Rb3NbSe4 [#217]
functional: DFT-PBEsol
CBM effective mass: 0.92 m_0

FrTcO4 [I41/amd]
functional: DFT (r2SCAN)
formation energy per atom: -1.83 eV/atom

InGa4PAs4 [R3m], at 2 GPa
functional: hybrid DFT (HSE06)
remark: without LO-TO splitting
highest-frequency Γ mode without LO–TO splitting: 376 cm⁻¹

Mg2SnO4 [Pbam], at 300 K
functional: DFT (r2SCAN)
lattice thermal conductivity: 10 W/(m·K)
κL (isotopically pure): 11 W/(m·K)
phonon thermal conductivity for a grain size of 100 nm: 7.2 W/(m·K)
lattice thermal diffusivity: 3.7 mm²/s
volumetric specific heat at constant volume: 2.80 MJ/(m³ K)
heat-capacity-weighted phonon–phonon linewidth in per cent of frequency: 2.0

Mg4Ag5In [R-3m], (11-20) surface
functional: DFT (r2SCAN)
work function Φ: 4.19 eV

potassium hexafluorotechnetate(IV) (K2TcF6) [#164]
functional: DFT (r2SCAN)
mean K on-site force constant: 32 N/m
mean Tc on-site force constant: 678 N/m
mean F on-site force constant: 130 N/m

Sr2CeSnO6 [P21/c]
functional: DFT (r2SCAN)
atomic volume: 14.7 Å³/atom

V3InO6 [#146]
functional: DFT (r2SCAN)
softest optical mode frequency at q = 0 (negative if unstable): -927.4 cm⁻¹